With r2SCAN+rVV10, we obtain for Cs<sub>2</sub>Hg<sub>2</sub>Te<sub>2</sub>S in C2/m, No. 12 a hole effective mass along [010] of 0.28 m₀, a m<sub>h</sub> at 10° to the (001) plane normal of 2.0 m₀ and a m<sub>h</sub> at 10° to [100] of 2.5 m₀.
With r2SCAN, we obtain for CuTi<sub>2</sub>O<sub>5</sub> in C2/c, No. 15 a ΔH<sub>f</sub> of -2.63 eV atom⁻¹.
With r2SCAN, we obtain for Si<sub>27</sub>PC<sub>4</sub> in P1, No. 1 (far configuration) (remark: doubtful: the cells may differ in a second way, such as a distortion that only some of them made, so their differences needn't come from the stated change) a DOS within ~0.4 eV of E<sub>F</sub> of 0.061 states/eV per atom and an energy of the pair relative to the two isolated defects of 0.284 eV.
With r2SCAN, we obtain for Sr<sub>2</sub>Cu<sub>3</sub>ZnSb<sub>4</sub> in P-4m2, No. 115 a N_4d(E<sub>F</sub>) of Sr in states/(eV·Sr atom) of 0.085, a N_3d(E<sub>F</sub>) of Cu in states/(eV·Cu atom) of 0.051, a N_3d(E<sub>F</sub>) of Zn in states/(eV·Zn atom) of 0.003, a N_5s(E<sub>F</sub>) of Sb in states/(eV·Sb atom) of 0.024 and a N_5p(E<sub>F</sub>) of Sb in states/(eV·Sb atom) of 0.18.
Calculations on SrYCuSeS<sub>2</sub> in Cmcm, No. 63 with r2SCAN (remark: without LO-TO splitting) yield a top zone-centre optical mode of 285 cm⁻¹.
Calculations on YMnAl<sub>5</sub> in P4/mmm, No. 123 with r2SCAN yield a mean atomic volume of 18.2 Å^3/atom.
With r2SCAN shifted to the HSE06 gap, we obtain for Sr<sub>6</sub>Ta<sub>2</sub>O<sub>11</sub> in P1, No. 1 a long-wavelength refractive index of 1.89, an electronic part of the relative permittivity (ε<sub>el</sub>) of 3.57, a n at 589 nm of 1.92, an optical birefringence (λ → ∞) of 0.018, a Δn(589 nm) of 0.018 and an Abbe number of 39.
Calculations on Mo8SiGe3 in P422 with PBEsol yield a longitudinal wave velocity of the polycrystalline aggregate of 6.210 km/s, a polycrystalline shear wave velocity of 3.140 km/s and a θ<sub>D</sub>^el of 426.5 K.
Calculations on BeZn<sub>2</sub>Si<sub>3</sub>As<sub>6</sub> in C2, No. 5 with r2SCAN yield a D<sub>calc</sub> of 4.53 g/cm³, an E<sub>compound</sub> − E<sub>competing</sub> phases of 5 meV per atom and a cohesive energy of 3.44 eV atom⁻¹.
With HSE06 + spin-orbit coupling, we obtain for InAs/Al0.9375Ga0.0625As0.1875Sb0.8125 on AlSb(001) a CBO (Al<sub>0.9375</sub>Ga<sub>0.0625</sub>As<sub>0.1875</sub>Sb<sub>0.8125</sub> − InAs) of 1.27 eV, a VBO (InAs − Al<sub>0.9375</sub>Ga<sub>0.0625</sub>As<sub>0.1875</sub>Sb<sub>0.8125</sub>) of -0.102 eV, a calculated band gap E<sub>g</sub> of InAs of 0.175 eV and a calculated band gap E<sub>g</sub> of Al<sub>0.9375</sub>Ga<sub>0.0625</sub>As<sub>0.1875</sub>Sb<sub>0.8125</sub> of 1.34 eV.
Calculations on TlSmSe2 in R-3m with HSE06 yield a σ<sub>aa</sub>/τ at zero doping and T = 900 K of 0.00028 ×10¹⁸ per Ω m s and an undoped electrical conductivity over relaxation time along the c axis at 900 K of 0.00034 ×10¹⁸ per Ω m s.
With r2SCAN+rVV10, we obtain for Mg<sub>2</sub>Zr<sub>3</sub>Sb<sub>3</sub> in P6<sub>3</sub>/mcm, No. 193 a ΔH<sub>f</sub> of -0.47 eV atom⁻¹.
With r2SCAN, we obtain for LiZrCoSn in F-43m an energy above the ground-state hull of 0.0 meV per atom, a cohesive energy of 4.27 eV atom⁻¹, a D<sub>calc</sub> of 7.46 g/cm³ and a ΔE<sub>f</sub> with SOC of -0.453 eV atom⁻¹.
With OFR2, we obtain for C11b tungsten disilicide a bulk modulus B<sub>0</sub> of 232 GPa. As measured, WSi2 (I4/mmm) has a bulk modulus of 222 GPa.
With r2SCAN with HSE06 band edges, we obtain for the oxygen vacancy in Sb<sub>3</sub>O<sub>4</sub>F in P2<sub>1</sub>/c, No. 14 (4e (0.38, 0.17, 0.53), under optimal growth conditions for forming this defect) (remark: further charges may be stable) a formation energy at the VBM for charge state +2 of -2.09 eV, a formation energy at the VBM for charge state +1 of -0.29 eV, a formation energy at the VBM for charge state 0 of 1.50 eV, a formation energy at the VBM for charge state -1 of 4.76 eV and a formation energy at the VBM for charge state -2 of 7.68 eV.
With HSE06, we obtain for Y<sub>4</sub>Hf<sub>3</sub>Ge<sub>3</sub>O<sub>18</sub> in Cm, No. 8 a calculated smallest direct gap of 5.582 eV and a harmonic mean of the directional hole effective masses of 1.469 m₀.